Computed values

CdVO3Cl [Pnma]
functional: r2SCAN
S_vib(50 K): 16.8 J/(mol K)
S_vib(100 K): 49.2 J/(mol K)
S_vib(200 K): 106.8 J/(mol K)
S_vib(298 K): 150.6 J/(mol K)
S_vib(600 K): 241.2 J/(mol K)
S_vib(1000 K): 314.4 J/(mol K)

Os4ThAs12 [Im-3]
functional: r2SCAN
S_vib(50 K): 44 J/(mol K)
S_vib(100 K): 158 J/(mol K)
S_vib(200 K): 372 J/(mol K)
S_vib(298 K): 524 J/(mol K)
S_vib(600 K): 808 J/(mol K)
S_vib(1000 K): 1022 J/(mol K)

ZnCu3F8 [P1]
functional: r2SCAN
S_vib(50 K): 35 J/(mol K)
S_vib(100 K): 103 J/(mol K)
S_vib(200 K): 228 J/(mol K)
S_vib(298 K): 323 J/(mol K)
S_vib(600 K): 515 J/(mol K)
S_vib(1000 K): 664 J/(mol K)

CuLaTe2 [P21/c]
functional: r²SCAN+rVV10
S_vib(50 K): 29.6 J/(mol K)
S_vib(100 K): 76.8 J/(mol K)
S_vib(200 K): 138.8 J/(mol K)
S_vib(298 K): 177.2 J/(mol K)
S_vib(600 K): 246.0 J/(mol K)
S_vib(1000 K): 296.8 J/(mol K)

KMn(CO3)F [P-6c2]
functional: r²SCAN+U
S_vib(50 K): 16.8 J/(mol K)
S_vib(100 K): 53.2 J/(mol K)
S_vib(200 K): 116.9 J/(mol K)
S_vib(298 K): 164.5 J/(mol K)
S_vib(600 K): 261.8 J/(mol K)
S_vib(1000 K): 343.0 J/(mol K)

AlTi4N3 [P63/mmc]
functional: r2SCAN
S_vib(50 K): 1.6 J/(mol K)
S_vib(100 K): 17.6 J/(mol K)
S_vib(200 K): 71.2 J/(mol K)
S_vib(298 K): 123.2 J/(mol K)
S_vib(600 K): 241.6 J/(mol K)
S_vib(1000 K): 338.4 J/(mol K)

CsNa3P4O12·4H2O [Imm2]
functional: r2SCAN
S_vib(50 K): 61 J/(mol K)
S_vib(100 K): 176 J/(mol K)
S_vib(200 K): 387 J/(mol K)
S_vib(298 K): 560 J/(mol K)
S_vib(600 K): 950 J/(mol K)
S_vib(1000 K): 1290 J/(mol K)

Ru7Ba2O18 [P-1]
functional: r2SCAN
S_vib(50 K): 32 J/(mol K)
S_vib(100 K): 119 J/(mol K)
S_vib(200 K): 319 J/(mol K)
S_vib(298 K): 500 J/(mol K)
S_vib(600 K): 902 J/(mol K)
S_vib(1000 K): 1228 J/(mol K)

KVO6S [P212121]
functional: r2SCAN
S_vib(50 K): 20.7 J/(mol K)
S_vib(100 K): 59.4 J/(mol K)
S_vib(200 K): 128.7 J/(mol K)
S_vib(298 K): 184.5 J/(mol K)
S_vib(600 K): 307.8 J/(mol K)
S_vib(1000 K): 412.2 J/(mol K)

Mg2CaAs2 [P-3m1]
functional: r2SCAN
S_vib(50 K): 11.0 J/(mol K)
S_vib(100 K): 44.5 J/(mol K)
S_vib(200 K): 107.0 J/(mol K)
S_vib(298 K): 151.5 J/(mol K)
S_vib(600 K): 235.0 J/(mol K)
S_vib(1000 K): 298.0 J/(mol K)

Li4NCl [R-3m]
functional: r2SCAN
S_vib(50 K): 4.8 J/(mol K)
S_vib(100 K): 24.0 J/(mol K)
S_vib(200 K): 71.4 J/(mol K)
S_vib(298 K): 113.4 J/(mol K)
S_vib(600 K): 204.6 J/(mol K)
S_vib(1000 K): 277.8 J/(mol K)

CsGdS2 [R-3m]
functional: r²SCAN+rVV10
S_vib(50 K): 23.2 J/(mol K)
S_vib(100 K): 59.6 J/(mol K)
S_vib(200 K): 114.8 J/(mol K)
S_vib(298 K): 151.6 J/(mol K)
S_vib(600 K): 219.6 J/(mol K)
S_vib(1000 K): 270.0 J/(mol K)

Fe2YBa3O9 [P3m1]
functional: r²SCAN+U
S_vib(50 K): 33 J/(mol K)
S_vib(100 K): 106 J/(mol K)
S_vib(200 K): 246 J/(mol K)
S_vib(298 K): 360 J/(mol K)
S_vib(600 K): 594 J/(mol K)
S_vib(1000 K): 778 J/(mol K)

MnBiS2Cl [Pnma]
functional: r2SCAN
S_vib(50 K): 26.5 J/(mol K)
S_vib(100 K): 68.5 J/(mol K)
S_vib(200 K): 135.5 J/(mol K)
S_vib(298 K): 181.0 J/(mol K)
S_vib(600 K): 265.5 J/(mol K)
S_vib(1000 K): 328.5 J/(mol K)

La2BaO4 [Fd-3m]
functional: r2SCAN
S_vib(50 K): 20.3 J/(mol K)
S_vib(100 K): 61.6 J/(mol K)
S_vib(200 K): 139.3 J/(mol K)
S_vib(298 K): 197.4 J/(mol K)
S_vib(600 K): 311.5 J/(mol K)
S_vib(1000 K): 399.0 J/(mol K)

CuLu3O6 [P-1]
functional: r2SCAN
S_vib(50 K): 19 J/(mol K)
S_vib(100 K): 59 J/(mol K)
S_vib(200 K): 143 J/(mol K)
S_vib(298 K): 214 J/(mol K)
S_vib(600 K): 367 J/(mol K)
S_vib(1000 K): 489 J/(mol K)

Bi2SrBaO6 [P21]
functional: r2SCAN
S_vib(50 K): 33 J/(mol K)
S_vib(100 K): 96 J/(mol K)
S_vib(200 K): 206 J/(mol K)
S_vib(298 K): 288 J/(mol K)
S_vib(600 K): 450 J/(mol K)
S_vib(1000 K): 575 J/(mol K)

ZnCuP2O7 [P-1]
functional: r2SCAN
S_vib(50 K): 12 J/(mol K)
S_vib(100 K): 46 J/(mol K)
S_vib(200 K): 120 J/(mol K)
S_vib(298 K): 184 J/(mol K)
S_vib(600 K): 331 J/(mol K)
S_vib(1000 K): 459 J/(mol K)

KSn2(PO4)3 [R-3]
functional: r2SCAN
S_vib(50 K): 25 J/(mol K)
S_vib(100 K): 86 J/(mol K)
S_vib(200 K): 211 J/(mol K)
S_vib(298 K): 317 J/(mol K)
S_vib(600 K): 558 J/(mol K)
S_vib(1000 K): 765 J/(mol K)

Sn3WP6O24 [R3]
functional: r2SCAN
S_vib(50 K): 41 J/(mol K)
S_vib(100 K): 143 J/(mol K)
S_vib(200 K): 360 J/(mol K)
S_vib(298 K): 551 J/(mol K)
S_vib(600 K): 1000 J/(mol K)
S_vib(1000 K): 1391 J/(mol K)

YInTeSe [R3m]
functional: r²SCAN+rVV10
S_vib(50 K): 37.6 J/(mol K)
S_vib(100 K): 85.6 J/(mol K)
S_vib(200 K): 147.6 J/(mol K)
S_vib(298 K): 186.4 J/(mol K)
S_vib(600 K): 255.2 J/(mol K)
S_vib(1000 K): 306.0 J/(mol K)

Al2Fe3Si4 [Cmcm]
functional: r2SCAN
S_vib(50 K): 3.6 J/(mol K)
S_vib(100 K): 28.8 J/(mol K)
S_vib(200 K): 106.2 J/(mol K)
S_vib(298 K): 173.7 J/(mol K)
S_vib(600 K): 315.9 J/(mol K)
S_vib(1000 K): 426.6 J/(mol K)

SmNaTe2 [R-3m]
functional: r²SCAN+rVV10
S_vib(50 K): 29.6 J/(mol K)
S_vib(100 K): 76.8 J/(mol K)
S_vib(200 K): 138.8 J/(mol K)
S_vib(298 K): 177.2 J/(mol K)
S_vib(600 K): 246.4 J/(mol K)
S_vib(1000 K): 296.8 J/(mol K)

6H-CdI2 [P-3m1]
functional: r²SCAN+rVV10
S_vib(50 K): 38.1 J/(mol K)
S_vib(100 K): 78.6 J/(mol K)
S_vib(200 K): 127.2 J/(mol K)
S_vib(298 K): 156.3 J/(mol K)
S_vib(600 K): 208.2 J/(mol K)
S_vib(1000 K): 246.3 J/(mol K)
measured: CdI2 (CdI2 type, P-3m1): standard entropy = 38.5 cal/(mol K) (298 K)